NaNb9C6S6 (P-31m, #162) / r²SCAN / unit-cell volume (Z = 1) 341.4 Å³ / volume per atom 15.52 Å³
aluminum telluride (AlTe) (C2/m, #12) / rev-vdW-DF2 / unit-cell volume 753.3 Å³ / number of formula units Z 12
Bi2O2Se (C2/m) / r2SCAN+rVV10 / unit-cell volume (20 atoms) 401.4 Å³ / volume per atom 20.07 Å³
silver aluminum sulfide (AgAlS2) (P3m1, #156) / MACE-MPA-0 (machine-learned potential) / unit-cell volume 75.35 Å³ / number of atoms in the cell 4 / volume per atom 18.84 Å³
InAl3N2As2 (Pm, #6) / GGA-PBE / unit-cell volume 142.7 Å³ / number of formula units Z 1
Nb6CuPb intermetallic (Pm-3, #200) / GGA-PBEsol / unit-cell volume (Z = 1) 139.3 Å³
PbZnSe2 (Pmc21) / GGA-PBEsol / unit-cell volume (Z = 2) 231.7 Å³ / volume per atom 28.96 Å³
HfZrSn intermetallic (Pnma, #62) / GGA-PBEsol / unit-cell volume (Z = 4) 255.6 Å³
TaMnIrRh (Pmmm) / HSE (remark: doubtful: it relaxed to a cell whose proportions differ from the given one's by over 8%) / unit-cell volume 59.82 Å³ / number of atoms in the cell 4 / volume per atom 14.96 Å³
iridium nickel indium boride (IrNi2InB) (P4/mmm, #123) / HSEsol / unit-cell volume 61.21 Å³ / number of atoms in the cell 5
antiperovskite Mn3AlN / SCAN (remark: doubtful) / unit-cell volume 59.88 Å³ / number of formula units Z 1 / volume per atom 11.98 Å³
gadolinium silver germanide (GdAgGe) (P-62m, #189) / vdW-DF-cx / unit-cell volume 184.5 Å³ / number of atoms in the cell 9 / volume per atom 20.50 Å³
cesium potassium rubidium telluride (Cs4K3RbTe4) (P-43m, #215) / MACE-MPA-0 (machine-learned potential) / unit-cell volume 645.7 Å³ / number of formula units Z 1
Pt4Pb intermetallic (I4/m, #87) / vdW-DF-cx / unit-cell volume 168.9 Å³ / number of formula units Z 2
ScAsO4 (Cmmm, #65) / MACE-MPA-0 (machine-learned potential) / unit-cell volume 132.2 Å³ / number of atoms in the cell 12
Cd2Mg4S3Se3 (P3m1, #156) / PET-MAD-S 1.6+D3(BJ) (machine-learned potential) / unit-cell volume (12 atoms) 298.4 Å³